{"compound": "NiAs-type ScTe", "space_group": "P63/mmc", "system": "-2% uniaxial strain along [1-100]", "method": "PBEsol", "lowest Γ-point phonon frequency excluding acoustic modes (imaginary reported as negative) [cm^-1]": 119.8}
{"compound": "Ag2P2O7", "space_group": "C2/m", "method": "r2SCAN", "Néel temperature [K]": 115, "magnetic transition temperature (MFA) [K]": 272, "Curie–Weiss temperature [K]": -157, "magnon band width [meV]": 203, "speed of the fastest magnons [km s⁻¹]": 78, "minimum magnon velocity v_min [km s⁻¹]": 16}
{"compound": "Au6MgZr", "space_group": "C2/m", "method": "r2SCAN", "calculated energy band gap [eV]": 0.00}
{"compound": "C6H8N2O3", "space_group": "C2/c", "system": "at 6 GPa", "method": "HSE06+D3(BJ)", "calculated direct band gap [eV]": 4.406, "harmonic mean of the directional hole effective masses [mₑ]": 5.568}
{"compound": "ZnC4N6 (Zn(dca)2)", "space_group": "Pnma", "system": "n-type conduction", "method": "HSE06+SOC", "peak τ-scaled power factor σS²/τ at 300 K [×10¹⁰ W/(m K² s)]": 12, "peak τ-scaled power factor σS²/τ at 600 K [×10¹⁰ W/(m K² s)]": 21, "peak τ-scaled power factor σS²/τ at 900 K [×10¹⁰ W/(m K² s)]": 27}
{"compound": "TbCu3Fe4O12", "space_group": "Im-3", "method": "r2SCAN+U", "remark": "4f levels left out; 4f moments left out", "rate of change of the band gap with pressure [meV/GPa]": -7.0, "calculated derivative of the band gap with respect to ln V [eV]": 1.48, "calculated hydrostatic deformation potential of the lowest direct gap (dE/d ln V) [eV]": 1.66, "logarithmic volume derivative of the magnetic moment": 0.14, "bulk modulus B [GPa]": 212}
{"compound": "Ta2O5 (ditantalum pentoxide)", "space_group": "Cmmm", "system": "+0.8% biaxial strain in the (010) plane", "method": "PBEsol", "E_strain [meV/atom]": 2.829, "average in-plane normal stress (+ tensile, − compressive) [GPa]": 4.064}
{"compound": "ScS(100) grown on ZnIn2Se4(100)", "method": "r2SCAN+rVV10", "remark": "this method failed a lab check: work of separation", "work of separation [J/m²]": 0.70}
{"compound": "AlAs2B", "space_group": "P-4m2", "system": "-3% biaxial strain in the (100) plane", "method": "WC", "volume [Å³ per atom]": 17.2}
{"compound": "Cu2Se3Si", "space_group": "Cc", "system": "hole carriers", "method": "HSE06+SOC", "peak relaxation-time-normalized power factor at 300 K with S at least 100 μV K⁻¹ in absolute value [×10¹⁰ W/(m K² s)]": 11}
{"compound": "LiO6Ti3", "space_group": "Cm", "method": "r2SCAN, with independent particles", "imaginary refractive index k of the film at 365 nm": 0.09, "365 nm refractive index (RI) of the film": 2.77}
{"compound": "CdMg2S2Te", "space_group": "Cmc21", "system": "+1.5% biaxial strain in the (001) plane", "method": "r2SCANh", "calculated direct band gap [eV]": 3.249}
{"compound": "Fe4Si7Ta4", "space_group": "I4/mmm", "system": "(101) surface, Ta2Si2-terminated, with 2 Fe beneath and, on the other side, terminated by 2 Fe, with TaSi3 beneath", "method": "r2SCAN", "average surface energy [J/m²]": 2.40, "mean tensile surface stress τ (in-plane average) [N/m]": 1.9}
{"compound": "BiCu3Se4", "space_group": "I-42m", "method": "PBEsol+SOC", "free-carrier plasma frequency [eV]": 2.5, "Fermi velocity vF (rms) [×10⁶ m/s]": 0.31, "total density of states at EF (spin up + spin down) [per eV per atom]": 0.58, "electron–phonon coupling constant λ": 0.49, "transport e-ph coupling strength (λtr)": 0.49, "λtr-weighted median phonon energy [meV]": 6.9}
{"compound": "Ca3Mn2W2O12", "space_group": "P1", "method": "r2SCAN+U", "single-crystal elastic constant C11 [GPa]": 227, "single-crystal elastic constant C12 [GPa]": 94.4, "single-crystal elastic constant C13 [GPa]": 91.6, "single-crystal elastic constant C22 [GPa]": 236, "single-crystal elastic constant C23 [GPa]": 93.8, "single-crystal elastic constant C33 [GPa]": 299}
{"compound": "Al2O3", "space_group": "Pna21", "method": "r2SCAN", "position of the strongest Raman peak [cm^-1]": 744, "percent area of the most intense Raman band": 11, "absolute Raman efficiency of the dominant peak [×10⁻⁹ per cm per sr]": 1.9, "total Raman scattering efficiency [×10⁻⁹ per cm per sr]": 19, "orientationally averaged clamped-ion permittivity": 3.03, "expt.": "Al2O3 (phase not stated): electronic permittivity = 3.1"}
{"compound": "Tl3VSe4", "space_group": "I-43m", "system": "F on Se's site", "method": "r2SCAN+rVV10 with HSE06 band edges", "zero-phonon line energy E_ZPL for capture of a hole by the defect with charge 0 [eV]": 1.47, "Franck–Condon shift for hole capture at charge 0 [eV]": 0.36, "mean phonon energy Eph for capture of a hole by the 0 charge state [meV]": 25, "classical hole capture barrier (q = 0) [eV]": 0.84, "Eem (radiative h⁺ capture, initial charge 0) [eV]": 1.11, "emission bandwidth at 300 K for hole capture by a center of charge 0 [eV]": 0.33}
{"compound": "C17H16O2", "space_group": "P21", "method": "r2SCAN+rVV10", "hull distance [meV/atom]": 160, "E_coh [eV per atom]": 5.11, "density [g cm⁻³]": 1.36}
{"compound": "La8RuIn3", "space_group": "P63mc", "method": "r2SCAN", "principal EFG component Vzz at the Ru site [×10²¹ V/m²]": 4.21, "ηQ(Ru)": 0.00, "Ru quadrupolar coupling constant CQ (absolute value) [MHz]": 46.8, "max. NQR freq. (Ru) [MHz]": 14.0, "principal EFG component Vzz at the In site [×10²¹ V/m²]": -3.14, "ηQ(In)": 0.54}
{"compound": "GeNi9Zr2", "space_group": "P4/mmm", "method": "r2SCAN", "plasma energy [eV]": 2.11, "root-mean-square Fermi velocity [×10⁵ m/s]": 3.58, "ρλ [×10⁻¹⁶ Ω m²]": 40.8, "ħω_p,min [eV]": 1.62, "ωp,max [eV]": 2.32, "product of resistivity and electron mean free path along the most favourable axis [×10⁻¹⁶ Ω m²]": 32.5}
{"compound": "NO6TeY", "space_group": "Cmce", "system": "n-type conduction", "method": "r2SCAN+SOC", "remark": "The electrons are so heavy that they may hop rather than move in bands, which the calculation assumes", "peak τ-scaled power factor σS²/τ at 300 K [×10¹⁰ W/(m K² s)]": 5.1, "peak τ-scaled power factor σS²/τ at 600 K [×10¹⁰ W/(m K² s)]": 5.0, "peak τ-scaled power factor σS²/τ at 900 K [×10¹⁰ W/(m K² s)]": 4.7}
{"compound": "AgS2Tl", "space_group": "P-4m2", "method": "CAM-B3LYP", "calculated energy band gap [eV]": 2.98, "expt.": "AgS2Tl (phase not stated): band gap = 1.1 eV"}
{"compound": "Rb4KNaLi2Te4", "space_group": "I-42m", "system": "on the lattice of Rb4NaAgLi2Te4", "method": "PBEsol", "bulk modulus [GPa]": 26}
{"compound": "As2BaO8V", "space_group": "P21/c", "method": "r2SCAN+U shifted to the HSE06 gap", "E_onset (direct absorption, α = 1/μm) [eV]": 4.18, "calculated optical absorption onset relative to Eg [eV]": 0.03, "E_onset (direct absorption, α = 10/μm) [eV]": 6.21, "direct contribution to the absorption coefficient at 589 nm [per μm]": 0.00, "maximum theoretical PV efficiency for a 0.5-micrometer-thick absorber (direct absorption only) [%]": 0.0}
{"compound": "Ga2LaNi", "space_group": "R-3m", "method": "r2SCAN", "formation enthalpy [eV per atom]": -0.61}
{"compound": "melt-quenched amorphous In40O60", "system": "interstitial C atom, mean over sites, Fermi level at the valence band's top, against graphite", "method": "r2SCAN", "remark": "the same calculation in HSE06 failed its lab check; a learned potential made the glass", "ΔHf of the defect, charge state +4 [eV]": -4.68, "ΔHf of the defect, charge state -2 [eV]": 8.42}
{"compound": "IrLa2Sn2", "space_group": "C2/m", "method": "r2SCAN", "L* value": 75, "a* value": 0.00, "yellowness (b*)": 2, "C* value in CIELAB color space": 2}
{"compound": "AcHO2", "space_group": "P21", "method": "r2SCAN", "hull distance [meV/atom]": 0.0, "E_coh [eV per atom]": 5.63, "density [g cm⁻³]": 7.35, "SOC-corrected formation energy [eV per atom]": -2.741}
{"compound": "Be2NaO6Rb7", "space_group": "P-1", "method": "r2SCAN", "shortest Be–O bond length [Å]": 1.57, "shortest Na–O bond length [Å]": 2.32, "shortest Rb–O bond length [Å]": 2.69}
{"compound": "melt-quenched amorphous Si0.62Mg0.17Y0.11B0.1O1.255N0.314", "method": "r2SCAN+rVV10", "remark": "a learned potential made the glass", "harmonic vibrational heat capacity per unit mass at 100 K [kJ/(kg K)]": 0.241, "harmonic vibrational heat capacity per unit mass at 150 K [kJ/(kg K)]": 0.387, "harmonic vibrational heat capacity per unit mass at 200 K [kJ/(kg K)]": 0.509, "harmonic vibrational heat capacity per unit mass at 250 K [kJ/(kg K)]": 0.610, "harmonic vibrational heat capacity per unit mass at 300 K [kJ/(kg K)]": 0.693, "harmonic vibrational heat capacity per unit mass at 400 K [kJ/(kg K)]": 0.816}
{"compound": "As3Na5Sn", "space_group": "P21/c", "method": "r2SCAN+SOC", "VB spin splitting [meV]": 0.00, "valence-band spin-splitting strength αv [eV Å]": 0.00, "conduction-band spin splitting Δc [meV]": 0.00, "spin-splitting strength α in the conduction band [eV Å]": 0.00}
{"compound": "interface of GaAs0.375Sb0.625 with Al0.6875Ga0.3125As0.4375Sb0.5625 on InAs(001)", "method": "HSE06+SOC", "conduction band offset of Al0.6875Ga0.3125As0.4375Sb0.5625 with respect to GaAs0.375Sb0.625 [eV]": 0.571, "valence band offset of GaAs0.375Sb0.625 with respect to Al0.6875Ga0.3125As0.4375Sb0.5625 [eV]": 0.354, "calculated band gap Eg of GaAs0.375Sb0.625 [eV]": 0.310, "calculated band gap Eg of Al0.6875Ga0.3125As0.4375Sb0.5625 [eV]": 1.24}